Calculated properties

GGA-PBEsol run on Ge7Sn (Pmn21) finished: cell volume V = 387.7 Å³, number of atoms in the cell = 16, volume per atom = 24.23 Å³
GGA-PBEsol run on RuO₂ (ruthenium dioxide) (P4₂/mnm) finished: conventional cell volume (6 atoms) = 61.76 Å³, volume per atom = 10.29 Å³
HSE06+D3 run on WMo2Se6 (P-6m2) finished: conventional cell volume = 186.9 Å³, number of atoms in the cell = 9
HSE06+D3 run on C₂HgN₂Te₂ (P2₁/c) finished: cell volume V = 379.3 Å³, number of atoms in the cell = 14
r²SCAN run on Cs2LuYSi2S8 (C2) finished: unit cell volume = 800.8 Å³, number of formula units Z = 2, volume per atom = 28.60 Å³
r²SCAN run on O₆PdSr₂Ti (R-3) finished: cell volume (hexagonal axes, Z = 9) = 1129 Å³
rVV10 run on S₆TaTi₂ (C2/m) finished: volume of the unit cell (Z = 2) = 355.3 Å³, volume per atom = 19.74 Å³
GGA-PBEsol run on Ag₂BaS₄Si (I222) finished: unit cell volume (Z = 2) = 354.9 Å³
LDA run on 1T-tin diselenide finished: volume of the conventional unit cell (Z = 1) = 73.68 Å³
GGA-PBEsol run on AlMg₆Sn (P4/mmm) finished: unit cell volume = 170.6 Å³, number of atoms in the cell = 8, volume per atom = 21.32 Å³
r2SCAN+rVV10 run on C₁₀H₇CuN₇O (P-1) finished: unit cell volume (Z = 2) = 547.6 Å³
GGA-PBEsol run on Fe₄N (tetrairon nitride) (R-3m) finished: cell volume V (hexagonal axes) = 145.9 Å³, number of atoms in the cell = 15, volume per atom = 9.724 Å³
ωB97X run on Cd₃S₂Se₄Sn₃ (P-3m1) finished: unit cell volume (12 atoms) = 299.8 Å³
r²SCAN run on Fr2Pt3O8 (C2/m) finished: volume of the conventional unit cell (26 atoms) = 461.8 Å³
rev-vdW-DF2 run on MoS₄W (P-6m2) finished: cell volume V (6 atoms) = 107.5 Å³
Stillinger-Weber (force field) run on Zn6STe5 (C222) finished: unit cell volume = 643.3 Å³, number of atoms in the cell = 24, volume per atom = 26.80 Å³